r2SCAN meta-GGA run on orthorhombic In5Sn2Bi [Pbam, no. 55] finished: Sn 5p-band center vs. EF (occupied states) = -2.85 eV, Bi 6s orbital occupancy per atom = 1.7, Bi 6s-band center vs. EF (occupied states) = -10.70 eV, Bi 6p orbital occupancy per atom = 3.2, Bi 6p-band center vs. EF (occupied states) = -2.53 eV
r2SCAN meta-GGA run on monoclinic Sc4Ta2Sn3C3 [C2/c, no. 15] finished: Sn 5p-band center vs. EF (occupied states) = -3.06 eV, C 2p orbital occupancy per atom = 3.4, C 2p-band center vs. EF (occupied states) = -3.40 eV
r2SCAN meta-GGA run on orthorhombic Cu2Cr3NbS8 [Pmna, no. 53] finished: S 3p-band center vs. EF (occupied states) = -3.80 eV
r2SCAN+rVV10 run on orthorhombic La4SbAs2S [Imma, no. 74] finished: Sb 5p-band center vs. EF (occupied states) = -2.20 eV, As 4s orbital occupancy per atom = 1.5, As 4s-band center vs. EF (occupied states) = -10.41 eV, As 4p orbital occupancy per atom = 3.8, As 4p-band center vs. EF (occupied states) = -2.44 eV, S 3p orbital occupancy per atom = 4.7
r2SCAN meta-GGA run on La2Ni3RhP4 [P-4m2] finished: Rh 4d-band center vs. EF (occupied states) = -3.17 eV, P 3p orbital occupancy per atom = 3.6, P 3p-band center vs. EF (occupied states) = -4.39 eV